Computed values

Formula, Space group, System, Method, Remark, Result
YWN₃, No. 161, temperature: 600 K, r2SCAN, -, κL ∥ a (within one 100 nm grain) 3.5 W/(m·K); b-axis lattice thermal conductivity of a single 100 nm grain 3.5 W/(m·K); κL along c in a single 100 nm grain 2.7 W/(m·K)
Sr₆Te₃SeS₂, No. 12, temperature: 600 K, r2SCAN+rVV10, -, κL ∥ a (within one 100 nm grain) 1.6 W/(m·K); b-axis lattice thermal conductivity of a single 100 nm grain 1.5 W/(m·K); κL along c in a single 100 nm grain 1.8 W/(m·K)
Na₂PtSe₂, No. 36, temperature: 300 K, r2SCAN, -, a-axis phonon thermal conductivity κph 4.3 W/(m·K); lattice thermal conductivity along the b axis 0.82 W/(m·K); c-axis lattice thermal conductivity 0.68 W/(m·K)
ordered Hf₀.₇₅Zr₀.₂₅C, No. 221, -, r2SCAN, -, G 189 GPa; Young's modulus E 449 GPa
ZrTiMoPd, No. 216, -, HSE06, -, mean density of states in a window of roughly ±0.2 eV centred on EF 0.356 states/eV per atom; mean carrier speed at the Fermi energy 4.382 10⁵ m/s
LaSc₂Ag, No. 123, -, r2SCAN, -, elastic stiffness constant C11 89.9 GPa; elastic stiffness constant C12 24.5 GPa; elastic stiffness constant C13 39.2 GPa; elastic stiffness constant C33 66.7 GPa; elastic stiffness constant C44 38.1 GPa; elastic stiffness constant C66 35.1 GPa
HgCd3Se4, Pmn21, -, r2SCAN+rVV10, -, effective electron mass in the c direction 0.073 m_0; electron effective mass along the a axis 0.076 m_0; conduction-band effective mass along b 0.077 m_0
RbLuO₂, No. 166, "F(O), under the most favorable growth conditions for the defect", r2SCAN with HSE06 band edges, further charges may be stable, defect formation energy of the +1 charge state for EF at the valence band edge -2.24 eV; defect formation energy of the 0 charge state for EF at the valence band edge 2.74 eV